First-principles data

SrMo2O6 in R-3, rhombohedral
functional: r²SCAN
ΔEf: -2.37 eV/atom

CaScMo2O8 in I-4, tetragonal
functional: r²SCAN+U
Néel temperature: 3.7 K
mean-field ordering temperature: 8.2 K
TCW: -4.5 K

Mg3TaN3 in Cmcm, orthorhombic
functional: SG4
remark: doubtful: it includes the strain energy of another functional's geometry
ΔEf: -0.78 eV/atom

delafossite YCuO2 in R-3m, rhombohedral, oxygen vacancy (V(O))
functional: HSE
remark: further charges may be stable
(1+/2+) CTL above the VBM: 0.91 eV
(1+/2+) CTL below the CBM: 3.01 eV
(0/1+) CTL above the VBM: 1.22 eV
donor ionization energy (0/1+): 2.69 eV

Sc2CF2 in P-3m1, trigonal
functional: HSE
electronic contribution to the dielectric constant: 5.85
refractive index: 2.42
linear birefringence: 0.795
below-gap reflectance: 0.172
electronic part of the polarisability (αel): 8.96 Å³ per formula unit

CuMn2O4 in I41/amd, (110) surface, ending in Cu over 2 O and, on the other side, ending in 2 O over 2 Mn
functional: r²SCAN
mean E_surf: 0.62 J m⁻²
mean direction-averaged surface stress (tensile positive): 1.7 N/m

Dy3FeGaSe7 in P63
functional: r²SCAN
mean Fe spin moment together with the spin it induces in its surroundings: 3.88 Bohr magnetons

Cu2MoO4 in Fd-3m, cubic
functional: r²SCAN+SOC
remark: The undoped crystal's own electrons and holes change the coefficient by 10 μV/K or more up to 10¹⁸ per cm³ at 600 K and up to 10²⁰ at 900 K, and the second set's often at heavier doping and lower temperature too. Those values, of which some even have their sign reversed, hang on the gap, and on giving electrons and holes the same relaxation time. r2SCAN usually makes a gap too narrow. HSE06 gives these bands a gap of 1.94 eV
ratio of electrical conductivity to relaxation time at 600 K without doping: 0.0012 ×10¹⁸ per Ω m s
ratio of electrical conductivity to relaxation time at 900 K without doping: 0.055 ×10¹⁸ per Ω m s